DFT results

With N12, we obtain for NiGeO3 (R32) (R32 order with 88% unlike pairs) (remark: not the ground state; doubtful: it includes the strain energy of another functional's geometry) an energy measured from that of the R-3 ordering with an unlike-pair fraction of 25% of 45.28 meV per atom.